Calculated properties

Si4CN3 in Cmmm, #65 | PET-MAD-S 1.6 (machine-learned potential) | volume of the unit cell: 143.6 Å³ | number of atoms in the cell: 16 | volume per atom: 8.975 Å³